Simulation summary

crystal & system & functional & remark & Et − EV, vertical transition -4 → -3 [eV] & vertical transition level (-4 → -3), depth below the conduction band minimum [eV] \\
\hline
amorphous tantalum-oxygen (28.6 at.% Ta and 71.4 at.% O) & Co-on-Ta substitution, average over sites & HSE06 & this method missed its lab check; a learned potential made the glass; only 2 of 6 sites gave a value & 3.66 & 1.21 \\